With GAM, we obtain for the (110) facet of TaSe<sub>4</sub> (P4/mcc) (8.3 Å film) an E<sub>vac</sub> − E<sub>F</sub> of 3.86 eV.
Calculations on the (010) facet of YAu<sub>3</sub> (Pmmn) (half a layer of YAu termination above Au) with DFT (r2SCAN) yield an E<sub>vac</sub> − E<sub>F</sub> of 3.43 eV.
With DFT (r2SCAN), we obtain for the (001) surface of NbNiGe (Pnma) (ending in Ni over Ge) an E<sub>vac</sub> − E<sub>F</sub> of 4.57 eV.
With DFT (r2SCAN), we obtain for the (110) facet of CmO<sub>2</sub> (Fm-3m) (9.5 Å film) (remark: doubtful) an E<sub>vac</sub> − E<sub>F</sub> of 4.50 eV.
Calculations on a (10-11)-cut slab of HfB<sub>2</sub> (hafnium diboride) (about 15 Å thick, with Ti for the outermost Hf) with N12 yield an E<sub>vac</sub> − E<sub>F</sub> of 4.39 eV.
With DFT (r2SCAN), we obtain for the (221) facet of WMo<sub>2</sub>Re (Fm-3m) an E<sub>vac</sub> − E<sub>F</sub> of 4.19 eV.
Calculations on the (010) surface of NdNiAl4 (Cmcm) (ending in Al over Nd) with DFT (r2SCAN) yield an E<sub>vac</sub> − E<sub>F</sub> of 4.04 eV.
With DFT (r2SCAN), we obtain for the (11-20) facet of Hf<sub>4</sub>C<sub>2</sub>AsTe (P-6m2) (8.6 Å film) an E<sub>vac</sub> − E<sub>F</sub> of 3.97 eV.
With DFT (r2SCAN), we obtain for the (100) facet of Mg<sub>9</sub>InBi<sub>2</sub> (P4/mmm) (6 Mg termination above Mg<sub>3</sub>InBi<sub>2</sub>) an E<sub>vac</sub> − E<sub>F</sub> of 3.84 eV.
Calculations on the (10-10) facet of K<sub>3</sub>Pd<sub>8</sub>Hg (P6<sub>3</sub>/mmc) with DFT (r2SCAN) yield an E<sub>vac</sub> − E<sub>F</sub> of 2.95 eV.
With DFT (r2SCAN), we obtain for the (10-10) facet of MnBe<sub>2</sub> (P6<sub>3</sub>/mmc) (half a layer of Mn<sub>2</sub>Be termination above Mn<sub>2</sub>Be) an E<sub>vac</sub> − E<sub>F</sub> of 4.40 eV.
Calculations on the (100) facet of Y<sub>2</sub>HfGa<sub>2</sub> (P4/mbm) (18.2 Å film) with DFT (LDA) yield an E<sub>vac</sub> − E<sub>F</sub> of 3.35 eV.
Calculations on the (101) surface of Zr4NbC4 (I4/m) (ending in Zr over C, Zr and C) with DFT (r2SCAN) yield an E<sub>vac</sub> − E<sub>F</sub> of 2.78 eV.
Calculations on the (11-1) surface of MoCo (P21/m) with DFT (r2SCAN) yield an E<sub>vac</sub> − E<sub>F</sub> of 4.47 eV.
With DFT (r2SCAN), we obtain for the (100) surface of Fe2CoPdNi2 (C2/m) (11.3 Å film) an E<sub>vac</sub> − E<sub>F</sub> of 4.22 eV.
With DFT (r2SCAN), we obtain for the (001) facet of D022 Pd<sub>3</sub>In (2 Pd termination above PdIn) an E<sub>vac</sub> − E<sub>F</sub> of 4.86 eV.
Calculations on the (110) surface of Sc2FePt (P4/mmm) (6.7 Å film) with r²SCAN+rVV10 yield an E<sub>vac</sub> − E<sub>F</sub> of 4.04 eV.
Calculations on the (010) facet of Ti<sub>5</sub>Ge<sub>4</sub> (Pnma) with DFT (r2SCAN) yield an E<sub>vac</sub> − E<sub>F</sub> of 4.97 eV.
Calculations on the (001) facet of orthorhombic DyBCO (Ba termination above O) with DFT (r2SCAN) yield an E<sub>vac</sub> − E<sub>F</sub> of 1.91 eV.
Calculations on the (010) surface of CaB2C6 (Fmm2) with r²SCAN+rVV10 yield an E<sub>vac</sub> − E<sub>F</sub> of 2.55 eV.
Calculations on the (110) facet of LiNbIrAl (F-43m) (8.6 Å film) with DFT (r2SCAN) yield an E<sub>vac</sub> − E<sub>F</sub> of 3.62 eV.
Calculations on the (100) facet of BaIrCu (C2/m) (5.3 Å film) with MS1 yield an E<sub>vac</sub> − E<sub>F</sub> of 2.18 eV.
With DFT (r2SCAN), we obtain for the (110) facet of CrCoAl<sub>2</sub> (P4/mmm) an E<sub>vac</sub> − E<sub>F</sub> of 4.57 eV.
With DFT (r2SCAN), we obtain for the (10-11) facet of CaScMg<sub>6</sub> (P-6m2) (CaMg termination above ScMg) an E<sub>vac</sub> − E<sub>F</sub> of 3.00 eV.